Calculated properties

crystal, symmetry, theory, result
CdSrBiAsO6, R3, PBEsol, "volume of the conventional unit cell (hexagonal axes, Z = 3) 392.9 Å³"
rhombohedral Mg₂Zn₃S₅, "R3m, rhombohedral", PBEsol, volume of the conventional unit cell (hexagonal axes) 614.8 Å³; number of formula units Z 3; volume per atom 20.49 Å³